Calculated properties

hybrid DFT (HSE06) gives ScTaN₂ (R3m) a volume of the unit cell (hexagonal axes) of 129.6 Å³ and a number of atoms in the cell of 12.

DFT (PBE) predicts that Tb3Fe2Si3 (Cmcm) has a volume of the unit cell (32 atoms) of 592.6 Å³.

PBE+U gives Eu₄Pd₅P₅ (Cmcm) a volume of the unit cell (Z = 4) of 1130 Å³.

DFT (PBEsol) predicts that ScAl₆GaN₈ (P3m1) has a volume of the unit cell of 176.3 Å³, a number of formula units Z of 1 and a volume per atom of 11.02 Å³.

MACE-MPA-0 (machine-learned potential) predicts that Hf₂ZrN (Cmmm) has a volume of the unit cell of 141.3 Å³, a number of formula units Z of 2 and a volume per atom of 17.67 Å³.

DFT (r2SCAN) gives InAl2Ga3N6 (P1) a volume of the unit cell (12 atoms) of 139.7 Å³.

hybrid DFT (HSE06) gives Ga2AlBN4 (P-42m) a volume of the unit cell (Z = 1) of 76.35 Å³.

DFT (PBEsol) predicts that InAsO₄ (C222₁) (remark: doubtful: it relaxed to a cell whose proportions differ from the given one's by over 8%) has a volume of the unit cell (24 atoms) of 355.4 Å³ and a volume per atom of 14.81 Å³.

vdW-DF3-opt1 gives Ca₂Ni₄AgSb₃ (P4̄m2) a volume of the unit cell (10 atoms) of 188.0 Å³.

DFT (PBEsol) predicts that hexagonal perovskite BaNiO₃ has a volume of the unit cell of 129.1 Å³ and a number of atoms in the cell of 10.

MACE-MPA-0 (machine-learned potential) gives Mn₃FeHg₂Al₂ (Fmmm) a volume of the unit cell (32 atoms) of 489.9 Å³.

r2SCAN+rVV10 gives SnO(SeO₃) (Pc) a volume of the unit cell (12 atoms) of 151.2 Å³.

GFN1-xTB (tight binding) predicts that CuAg₃Br₄ (P4̄3m) has a volume of the unit cell (8 atoms) of 237.1 Å³ and a volume per atom of 29.64 Å³.

SevenNet-0 (machine-learned potential) gives PbSnS2 (R3m) a volume of the unit cell (hexagonal axes) of 326.9 Å³ and a number of atoms in the cell of 12.

MS-B86bl gives NdPt2 (Fd-3m) a volume of the unit cell of 455.3 Å³ and a number of atoms in the cell of 24.

PET-OMat-S (machine-learned potential) predicts that Cd4Hg6Se4TeS5 (Pm) has a volume of the unit cell of 582.3 Å³ and a number of formula units Z of 1.

DFT (PBE) predicts that MgZnSnSiO₆ (R3) has a volume of the unit cell (hexagonal axes, 30 atoms) of 317.7 Å³ and a volume per atom of 10.59 Å³.

DFT (r2SCAN) predicts that Hf₂Te (P6₃/mmc) has a volume of the unit cell (Z = 2) of 141.0 Å³.

DFT (PBEsol) predicts that Ca2NiMoO6 (Fm-3m) has a volume of the unit cell (Z = 4) of 455.8 Å³.

DFT (PBEsol) gives Zr₄CO (P2/m) a volume of the unit cell of 97.25 Å³ and a number of atoms in the cell of 6.

PET-MAD-S 1.6 (machine-learned potential) gives Ta₃NbAs₂P₂ (Cm) a volume of the unit cell of 265.7 Å³ and a number of atoms in the cell of 16.

DFT (PBEsol) predicts that NaCl-type BaO has a volume of the unit cell (Z = 4) of 165.4 Å³ and a volume per atom of 20.67 Å³.

DFT (r2SCAN) gives BaPd2B2C (I4/mmm) a volume of the unit cell (Z = 2) of 172.1 Å³.

BLYP predicts that Ba₃P₃O₁₀Cl (Pca2₁) has a volume of the unit cell of 1227 Å³ and a number of atoms in the cell of 68.